Calculated properties

| crystal | space group | method | remark | result |
|---|---|---|---|---|
| non-crystalline Se-As-Sb (35 at.% As and 24 at.% Sb, balance Se) | - | r2SCAN+rVV10 | a learned potential made the glass | density ρ 4.969 g cm⁻³; Young's modulus 17.4 GPa; average coordination number Z 2.65; average distance between bonded atoms 2.566 angstrom; energy of formation -0.0485 eV/atom |
| non-crystalline Si36O48N16 | - | r2SCAN+rVV10 | a learned potential made the glass; the cells have voids | density ρ 2.40 g cm⁻³ |
| amorphous Ge44Si26Se30 | - | r2SCAN+rVV10 | a learned potential made the glass | density ρ 4.32 g cm⁻³ |
| tetragonal Nd2Sb | No. 139 | r2SCAN+rVV10 | - | density ρ 7.45 g cm⁻³; energy above the lowest-energy combination of other phases -7 meV per atom; N(EF) 0.84 per eV per atom |
| trigonal Ag2Pt | No. 164 | DFT-r2SCAN | - | density ρ 13.89 g cm⁻³; cohesive energy of the solid 3.82 eV/atom; N(EF) 0.429 per eV per atom |
| tetragonal AgMgSr | No. 139 | DFT-r2SCAN | - | density ρ 4.254 g cm⁻³; mean nearest-neighbour distance 3.066 angstrom; a 4.612 angstrom; cell parameter along the c axis 16.14 angstrom; Sr-site bond length averaged over the 9 nearest neighbours 3.520 angstrom |
| rhombohedral HgO6Ti2Zn | No. 146 | DFT-r2SCAN | - | density ρ 6.92 g cm⁻³; energy above the lowest-energy combination of other phases 80 meV per atom; cohesive energy of the solid 5.17 eV/atom |
| Rh2Sn5 | C2/c | DFT-r2SCAN | - | density ρ 8.80 g cm⁻³; energy above the lowest-energy combination of other phases 92 meV per atom; cohesive energy of the solid 4.14 eV/atom; N(EF) 0.41 per eV per atom |
| orthorhombic Sb3Te | No. 63 | r2SCAN+rVV10 | - | density ρ 6.68 g cm⁻³; energy above the lowest-energy combination of other phases 93 meV per atom; cohesive energy of the solid 2.68 eV/atom; N(EF) 0.48 per eV per atom |
| non-crystalline Ge-Te-Si (36 at.% Te and 22 at.% Si, balance Ge) | - | r2SCAN+rVV10 | a learned potential made the glass | density ρ 4.90 g cm⁻³ |
| SrSnF6 | R-3m | DFT-PBEsol | - | density ρ 4.834 g cm⁻³; mean nearest-neighbour distance 2.062 angstrom; a 7.266 angstrom; cell parameter along the c axis 7.220 angstrom; Sn-site bond length averaged over the 6 nearest neighbours 1.976 angstrom |
| tetragonal Ir2Mn | No. 139 | DFT-r2SCAN | - | density ρ 17.60 g cm⁻³; energy above the lowest-energy combination of other phases 49 meV per atom; cohesive energy of the solid 6.10 eV/atom; N(EF) 0.68 per eV per atom |
| trigonal CoO6PdSr | No. 149 | DFT-r2SCAN | - | density ρ 4.933 g cm⁻³; mean nearest-neighbour distance 1.921 angstrom; a 5.024 angstrom; cell parameter along the c axis 5.374 angstrom; Co-site bond length averaged over the 6 nearest neighbours 1.832 angstrom |
| tetragonal AuGe3Sr | No. 107 | DFT-r2SCAN | - | density ρ 7.705 g cm⁻³; mean nearest-neighbour distance 2.743 angstrom; a 4.604 angstrom; cell parameter along the c axis 10.22 angstrom; Au-site bond length averaged over the 5 nearest neighbours 2.593 angstrom |
| orthorhombic AgNSeZr | No. 59 | DFT-r2SCAN | - | density ρ 6.73 g cm⁻³; cohesive energy of the solid 5.15 eV/atom |
| monoclinic CrRhS3 | No. 11 | r2SCAN+rVV10 | - | density ρ 4.90 g cm⁻³; cohesive energy of the solid 4.58 eV/atom |
| amorphous Fe52B32Co16 | - | DFT-r2SCAN | a learned potential made the glass | density ρ 7.304 g cm⁻³; average coordination number Z 11.875; average distance between bonded atoms 2.379 angstrom; energy of formation -0.034 eV/atom |
| trigonal Ga2Te | No. 164 | r2SCAN+rVV10 | - | density ρ 6.26 g cm⁻³; energy above the lowest-energy combination of other phases 175 meV per atom; cohesive energy of the solid 2.96 eV/atom; N(EF) 0.28 per eV per atom |
| triclinic B2BaO5Sr | No. 1 | DFT-r2SCAN | - | density ρ 4.100 g cm⁻³; mean nearest-neighbour distance 1.636 angstrom; a 4.005 angstrom; unit cell dimension b 5.400 angstrom; cell parameter along the c axis 6.532 angstrom; average distance from the O site to the atoms in its nearest-neighbour shell 1.383 angstrom |
| rhombohedral C3Mo2W | No. 155 | DFT-r2SCAN | - | density ρ 10.99 g cm⁻³; energy above the lowest-energy combination of other phases 0 meV per atom; cohesive energy of the solid 7.18 eV/atom; N(EF) 0.16 per eV per atom |
| tetragonal CaSnTe2 | No. 123 | r2SCAN+rVV10 | - | density ρ 5.36 g cm⁻³; energy above the lowest-energy combination of other phases 11 meV per atom; cohesive energy of the solid 3.77 eV/atom |
| non-crystalline lanthanum hafnium zirconium oxide (La0.49Hf0.28Zr0.23O1.755) | - | r2SCAN+rVV10 | a learned potential made the glass | density ρ 6.899 g cm⁻³; Young's modulus 105.494 GPa; mean cation coordination number 6.609; average distance between bonded atoms 2.319 angstrom; energy of formation -3.745 eV/atom |
| triclinic Ge3MoP5 | No. 2 | r2SCAN+rVV10 | - | density ρ 4.79 g cm⁻³; energy above the lowest-energy combination of other phases 83 meV per atom; cohesive energy of the solid 4.14 eV/atom; N(EF) 0.04 per eV per atom |
| non-crystalline Mg22.1Si19.6O51.8N6.4 | - | a learned potential | - | density ρ 2.731 g cm⁻³; number of atoms per unit volume 81.894 atoms/nm³; mean cation coordination number 4.426 |